{"compound": "VRu3 intermetallic", "space_group": "Pm-3m", "method": "r²SCAN", "magnetization M [μB/atom]": 0.00}
{"compound": "PtAg3", "space_group": "Pm-3m", "system": "at 300 K", "method": "r²SCAN", "median mean free path of heat carriers [nm]": 5.6, "median group speed of heat-conducting phonon modes [km/s]": 1.8, "thermal-conductivity-weighted median phonon lifetime [ps]": 3.3}
{"compound": "yttrium tantalum cobalt carbide Y2Ta4Co3C3", "space_group": "C2/c", "method": "r²SCAN", "net spin moment with SOC [μB per formula unit]": 1.31}
{"compound": "BiLaOSe2", "space_group": "P4/nmm", "method": "r2SCAN with spin–orbit coupling", "remark": "The undoped crystal's own electrons and holes change the coefficient by 10 μV/K or more up to 10¹⁹ per cm³ at 600 K and up to 10²⁰ at 900 K, and the second set's often at heavier doping and lower temperature too. Those values, of which some even have their sign reversed, hang on the gap, and on giving electrons and holes the same relaxation time. r2SCAN usually makes a gap too narrow. HSE06 gives these bands a gap of 0.44 eV", "300 K conductivity-to-relaxation-time ratio (undoped) [×10¹⁸ per Ω m s]": 0.012, "600 K conductivity-to-relaxation-time ratio (undoped) [×10¹⁸ per Ω m s]": 0.66, "900 K conductivity-to-relaxation-time ratio (undoped) [×10¹⁸ per Ω m s]": 3.0}
{"compound": "rock salt praseodymium monobismuthide", "system": "free carriers (electrons)", "method": "r2SCAN with spin–orbit coupling", "remark": "The undoped crystal's own electrons and holes change the coefficient by 10 μV/K or more up to 10²¹ per cm³ at 300 K, up to 10²¹ at 600 K and up to 10²¹ at 900 K, and the second set's often at heavier doping and lower temperature too. Those values hang on the overlap, and on giving electrons and holes the same relaxation time. r2SCAN can close a real gap. In the DFT code and without spin-orbit coupling, HSE06 gives these bands no gap", "thermoelectric power (TEP) at 600 K with doping of 1e+18 per cubic centimetre [uV/K]": -23, "thermoelectric power (TEP) at 600 K with doping of 1e+19 per cubic centimetre [uV/K]": -23, "thermoelectric power (TEP) at 600 K with doping of 1e+20 per cubic centimetre [uV/K]": -24, "thermoelectric power (TEP) at 600 K with doping of 1e+21 per cubic centimetre [uV/K]": -25}
{"compound": "La2LuSnN", "space_group": "P4/mmm", "method": "GGA-PBEsol", "stiffness matrix element C33 [GPa]": 166.6, "stiffness matrix element C44 [GPa]": 54.64, "directionally averaged bare plasma frequency [eV]": 3.904, "free-carrier plasma energy in the ab plane [eV]": 3.910, "unscreened plasma frequency along c [eV]": 3.891, "ρ_0λ averaged over transport directions [10⁻¹⁶ Ω m²]": 13.91}
{"compound": "calcite-type indium(III) borate", "space_group": "R-3c", "method": "r²SCAN", "highest lattice vibrational frequency [1/cm]": 1389, "highest long-wavelength LO phonon frequency ω_LO [1/cm]": 1389, "mean vibrational frequency [1/cm]": 524, "first-moment Debye temperature [K]": 1005, "largest frequency gap in the phonon band structure [1/cm]": 292, "zero-point energy [meV per atom]": 97.5}
{"compound": "As3Ca3NbO", "space_group": "Pnma", "method": "r²SCAN", "effective mass of electrons [mₑ]": 0.98}
{"compound": "Zr2CrPd9 intermetallic", "space_group": "P4/mmm", "method": "r²SCAN", "magnetization M [μB/atom]": 0.00}
{"compound": "CF7N", "space_group": "Pc", "method": "r2SCAN+rVV10", "mass density [g/cm³]": 2.29, "decomposition energy (negative if stable) [meV per atom]": 4, "cohesive energy of the solid [eV/atom]": 3.42}
{"compound": "Ruddlesden–Popper Cd2F7K3", "method": "r²SCAN", "effective mass of electrons [mₑ]": 0.55}
{"compound": "Mg2Rh5B2Sb", "space_group": "P4/mbm", "method": "r²SCAN", "mean Bader atomic volume of magnesium [Å^3]": 5.5, "mean Bader atomic volume of rhodium [Å^3]": 18.4, "mean Bader atomic volume of boron [Å^3]": 7.7, "mean Bader atomic volume of antimony [Å^3]": 16.8}
{"compound": "Al2As3Ga4P3", "space_group": "Pm", "system": "+3.6% [100] uniaxial strain, lateral dimensions fixed", "method": "LDA", "remark": "doubtful", "effective mass of electrons [mₑ]": 0.07}
{"compound": "HfPdGa", "space_group": "P-62c", "system": "(10-10) surface, ending in half a plane of Ga over 2 Pd", "method": "r²SCAN", "work function [eV]": 4.52}
{"compound": "P3S2SbSc6", "space_group": "C2/m", "method": "r²SCAN", "color coordinate L*": 64, "a*": 1, "CIELAB b*": -4, "chroma C*": 4}
{"compound": "Rb2InAcCl6", "space_group": "P21/c", "method": "r2SCAN+rVV10", "nearest-neighbour Ac–Cl distance [angstrom]": 2.87, "nearest-neighbour In–Cl distance [angstrom]": 3.12, "nearest-neighbour Rb–Cl distance [angstrom]": 3.25}
{"compound": "As4In7P3", "space_group": "R3m", "method": "PET-OMAD-S (machine-learned potential)", "lowest optical phonon frequency at Γ (imaginary shown as negative) [1/cm]": 25.48, "κ_l,avg (300 K) [W/m-K]": 16.85, "300 K lattice thermal conductivity (LTC) transverse to the c axis [W/m-K]": 17.64, "c-axis lattice thermal conductivity at 300 K [W/m-K]": 15.27, "mean phonon thermal conductivity κ_ph at 300 K, excluding phonon-isotope scattering [W/m-K]": 16.89}
{"compound": "Ta6W5Mn", "space_group": "Immm", "method": "r²SCAN", "Ta-5d N(E_F) per eV per Ta atom": 0.47, "W-5d N(E_F) per eV per W atom": 0.54, "Mn-3d N(E_F) per eV per Mn atom": 1.22}
{"compound": "strontium magnesium indium silicide SrMg2InSi", "space_group": "I4mm", "method": "r²SCAN", "color coordinate L*": 78, "a*": 0.00, "CIELAB b*": 5, "chroma C*": 5}
{"compound": "monoclinic HfO2", "space_group": "P21/c", "system": "Ca on Hf's site next to Y on Hf's site", "method": "r²SCAN", "remark": "the host may rearrange around Ca_Hf–Y_Hf(-1); the host may rearrange around Ca_Hf(0)", "binding energy of the complex (Ca_Hf⁰ + Y_Hf⁻¹ ⇌ (Ca_Hf-Y_Hf)⁻¹, isolated defects minus complex) [eV]": 0.50}
{"compound": "praseodymium cobalt silicide PrCoSi", "space_group": "P4/nmm", "method": "r²SCAN", "cell volume per atom [Å^3/atom]": 19.5}
{"compound": "RbS3Te", "space_group": "P-1", "method": "r2SCAN+rVV10", "electron effective mass at 6° from the b axis [mₑ]": 0.32, "electron m* at 9° relative to [10−1] [mₑ]": 0.63, "electron m* at 7° relative to [1−11] [mₑ]": 2.7}
{"compound": "cobalt zinc arsenide CoZnAs", "space_group": "P4/nmm", "method": "r²SCAN", "density of electronic states at ε_F [per eV per atom]": 0.36}
{"compound": "LaS(100) [Fm-3m] grown on CdSnP2(100) [I-42d]", "method": "r2SCAN+rVV10", "d_min (film–substrate) [angstrom]": 2.82, "interface dipole [eV]": -3.03}